L12 Ti3Al (Pm-3m) / GGA-PBEsol / cell volume (4 atoms): 64.02 Å³
SbCl2F3 (Cm) / r²SCAN+D4 / unit-cell volume: 256.0 Å³ / number of atoms in the cell: 12
wurtzite InAs (P63mc, #186) / r²SCAN / unit cell volume: 114.0 Å³ / number of formula units Z: 2
Er2CoSn2 (C2/m) / GGA-PBE / unit cell volume: 456.4 Å³ / number of formula units Z: 4